Calculated properties

r2SCAN run on Sc7Tl3 (space group Cmmm) (remark: the magnetic order is undecided) finished: total magnetic moment = 0.00 μB per formula unit
r2SCAN+rVV10 run on RuIr2O7 (space group P42/mmc) (remark: the magnetic order is undecided) finished: total magnetic moment = 1.5 μB per formula unit
r2SCAN+U run on CrF4 (space group C2) finished: total magnetic moment = 0.00 μB per formula unit
r2SCAN run on PbMn3Cr4O12 (space group Im-3) (remark: another spin order may be lower) finished: total magnetic moment = 22.98 μB per formula unit
r2SCAN run on HfZr₃O₈ (space group P-42m, tetragonal) finished: total magnetic moment = 0.00 μB per formula unit
r2SCAN run on Mg₁₅Cr (space group P-6m2, hexagonal) finished: total magnetic moment = 0.00 μB per formula unit
r2SCAN run on ScAgGe (space group P-62m, hexagonal) finished: total magnetic moment = 0.00 μB per formula unit
r2SCAN+rVV10 run on K₃Ag₃P₂ (space group R-3m, rhombohedral) finished: total magnetic moment = 0.00 μB per formula unit
r2SCAN+U+rVV10 run on SrCa3V4O12 (space group Pm) finished: total magnetic moment = 0.00 μB per formula unit
WC run on MnCuO₂ (space group I4₁22, tetragonal) (remark: another spin order may be lower) finished: total magnetic moment = 3.45 μB per formula unit
r2SCAN+rVV10 run on CrAg₃ (space group Pm-3m, cubic) (remark: another spin order may be lower) finished: total magnetic moment = 4.63 μB per formula unit
HSE06 run on Ba₃Nb₄O₁₂ (space group Im-3m, cubic) finished: total magnetic moment = 0.61 μB per formula unit
r2SCAN+U+rVV10 run on Ni₅Mo₇O₂₆ (space group P2, monoclinic) finished: total magnetic moment = 0.00 μB per formula unit
r2SCAN run on LiTlO₂ (space group R-3m, rhombohedral) finished: total magnetic moment = 0.00 μB per formula unit
r2SCAN run on Li2Cd2O3 (space group C2/m) finished: total magnetic moment = 0.00 μB per formula unit
r2SCAN run on CsCuPSe₃ (space group P2₁/c, monoclinic) finished: total magnetic moment = 0.00 μB per formula unit
r2SCAN run on Co4Ga3Ge (space group R3) finished: total magnetic moment = 3.18 μB per formula unit
vdW-DF-C09 run on SrCo₂P₂ (space group I4/mmm, tetragonal) finished: total magnetic moment = 0.64 μB per formula unit
r2SCAN run on CeTiGe (space group I4/mmm) finished: total magnetic moment = 3.04 μB per formula unit
r2SCAN run on Cs₄PrDy₂BiS₈ (space group C2/m, monoclinic) (remark: 4f moments left out) finished: total magnetic moment = 0.00 μB per formula unit
HSE06 run on RaPb₂F₆ (space group Immm, orthorhombic) finished: total magnetic moment = 0.00 μB per formula unit
HSE06 run on CuNb₂O₆ (space group C2/c, monoclinic) finished: total magnetic moment = 0.00 μB per formula unit
r2SCAN+U+rVV10 run on FePoBr₆ (space group P-1, triclinic) finished: total magnetic moment = 0.00 μB per formula unit
PBEsol run on MnNiSn₄ (space group P4/mmm, tetragonal) (remark: not the ground state) finished: total magnetic moment = 2.91 μB per formula unit